DFT results

DFT-HSE06 predicts that a vacancy of Al next to interstitial H in θ-Al2O3 in C2/m (remark: v_Al(-3) may not be converged) has a binding energy (positive if they attract) (v_Al(-3) + H_i(+1) → v_Al–H_i(-2)) of 3.14 eV.